First-principles data

Formula, Space group, System, Method, Remark, Result, experiment
LaInSn2, P4/mmm, -, r2SCAN, "metallic, and in good metals electrons carry most of the heat", Pugh's ratio B/G 1.98; vl 3.62 km/s; shear-wave speed cs 1.99 km/s; average speed of sound 2.22 km/s; Debye characteristic temperature 219 K; lower limit of lattice thermal conductivity 0.46 W/(m K), -
K2Sb4S7, C2/c, -, r2SCAN+rVV10, -, largest phonon frequency in the Brillouin zone 354 1/cm; highest LO phonon frequency at Γ 352 1/cm; average phonon frequency 166 1/cm; ΘD from the first moment of the phonon DOS 318 K; widest phononic band gap 10 1/cm; ZPE 30.8 meV atom⁻¹, -
ordered In0.6Ga0.4P0.6Sb0.4, R3m, -, PET-OMat-S+D3(BJ) (machine-learned potential), -, cell volume per atom 26.7 Å^3/atom, -
MnLaGe2, P21/m, -, r2SCAN, -, net magnetization 0.00 Bohr magnetons per atom, -
ZnPd2In, Fm-3m, -, SevenNet-l3i5 (machine-learned potential), -, formation energy -0.52 eV per atom, -
Bi2O3, P-421c, -, r2SCAN, -, ab-plane effective electron mass 0.34 m₀; electron effective mass along the c axis 0.42 m₀, -
cubic perovskite barium plutonate, -, -, r2SCAN, -, atomization energy per atom 6.05 eV per atom; ρ 8.41 g/cm³; formation energy E_f calculated with spin–orbit coupling (SOC) -3.321 eV per atom, "density 8.52 g/cm³ (cubic); BaPuO3 (phase not stated): formation enthalpy -1654.2 kJ/mol (single crystal, 298 K, calorimetry)"
Sn4Ir3, C2/m, [100] axis strained uniaxially by -2.4%, PBEsol, -, maximum distance from Sn to its first-shell neighbors 2.982 Å; average Poisson strain 0.768 %, -
"β-In0.25Al0.75GaO3/β-AlGaO3, strained to β-Ga2O3 (−201)", -, -, a dielectric-dependent hybrid + SOC, this method failed a lab check: barrier for holes, valence band lineup (β-In0.25Al0.75GaO3 measured from β-AlGaO3) 0.238 eV, -
V2CrBaO8, P-3m1, -, r2SCAN, -, ρ 3.829 g/cm³; average distance from each atom to its closest neighbor 1.808 Å; lattice parameter a 5.454 Å; lattice parameter c 7.057 Å; mean Cr-site bond distance (CN = 6) 1.886 Å, -
Ruddlesden-Popper Fe2Sr3O7, -, -, r2SCAN+U, without LO-TO splitting, top zone-centre optical mode 552 1/cm, -
ordered VRuSb0.5As0.5, Pm, -, r2SCAN, -, average net Bader charge per V atom 1.15 e; average net Bader charge per Ru atom -0.91 e; average net Bader charge per Sb atom -0.04 e; average net Bader charge per As atom -0.44 e, -